{"formula": "CuSiO3", "sg": "Ibam", "xc": "PBE+D4+U", "remark": "another spin order may be lower", "total magnetic moment [μB/formula unit]": 1.0}
{"formula": "In₂SeS₂", "sg": "P-3m1", "xc": "r2SCAN+rVV10", "magnetic moment [μB/formula unit]": 0.00}
{"formula": "Ti₆Ga₃C₂", "sg": "P6₃/mcm", "xc": "r2SCAN", "magnetic moment [μB per formula unit]": 0.00}
{"formula": "Ti₂MnCoSb₂", "sg": "R3m", "xc": "r2SCAN", "remark": "doubtful; another spin order may be lower", "magnetic moment [μB per formula unit]": 1.93}
{"formula": "La₂Ti₄O₁₁", "sg": "P2₁", "xc": "r2SCAN", "magnetic moment [μB per formula unit]": 0.00}
{"formula": "LiMnGeF₇", "sg": "P-3", "xc": "r2SCAN+rVV10", "net moment per formula unit [μB]": 0.00}
{"formula": "Sr₂Cu₂CoO₂S₂", "sg": "I4/mmm", "xc": "HSE12", "remark": "other calculations of this phase find no net moment", "total magnetic moment [μB per formula unit]": 3.00}
{"formula": "Sc₃Ag₃VS₈", "sg": "R-3m", "xc": "HSE06", "remark": "another spin order may be lower", "magnetic moment [μB/formula unit]": 1.61}
{"formula": "Ni₂PtPd", "sg": "Pmmm", "xc": "revPBE", "total magnetic moment [μB per formula unit]": 2.17}
{"formula": "Ba₂LaNpS₆", "sg": "P2₁/c", "xc": "r2SCAN+rVV10", "magnetic moment [μB/formula unit]": 0.00}
{"formula": "Co₃Cu", "sg": "I4/mmm", "xc": "PBEsol", "remark": "another spin order may be lower", "net moment per formula unit [μB]": 4.96}
{"formula": "NaAg₃Br₄", "sg": "Pm-3m", "xc": "r2SCAN+rVV10", "total magnetic moment [μB per formula unit]": 0.00}
{"formula": "Ti2Pt3AlGe3", "sg": "P3m1", "xc": "r2SCAN", "magnetic moment [μB per formula unit]": 0.00}
{"formula": "Nd₂Ni₂Cl", "sg": "P6₃/mmc", "xc": "r2SCAN", "remark": "4f moments left out; the magnetic order is undecided", "total magnetic moment [μB per formula unit]": 0.00}
{"formula": "Y₁₂Ni₆Sb", "sg": "Im-3", "xc": "r2SCAN", "magnetic moment per formula unit [μB]": 1.1}
{"formula": "Nb₂Co₃Al", "sg": "P6₃/mmc", "xc": "r2SCAN", "magnetic moment [μB/formula unit]": 6.56}
{"formula": "monazite EuPO₄", "xc": "B3LYP", "net moment m per formula unit [μ_B]": 6.0}
{"formula": "Ba₂Co₃IrAs₄", "sg": "C222", "xc": "BLYP", "remark": "another spin order may be lower", "total spin moment [μB per formula unit]": 1.48}
{"formula": "EuAl35ON35", "sg": "P3m1", "xc": "r2SCAN", "remark": "the magnetic order is undecided", "total spin moment [μB/formula unit]": 7.00}
{"formula": "Cs₂LiCoF₆", "sg": "P-3m1", "xc": "LDA+U", "remark": "other calculations of this phase find no net moment", "magnetic moment per formula unit [μB]": 4.0}
{"formula": "Cd₅I₈Br₂", "sg": "I-4", "xc": "PBE", "magnetic moment per formula unit [μB]": 0.00}
{"formula": "YHg2", "sg": "P6/mmm", "xc": "r2SCAN", "total magnetic moment [μB/formula unit]": 0.2}
{"formula": "Lu₃Pt₅", "sg": "P-62m", "xc": "r2SCAN", "net moment per formula unit [μB]": 0.00}
{"formula": "K₅Co₂S₆", "sg": "C2/m", "xc": "PBE", "net moment per formula unit [μB]": 0.00}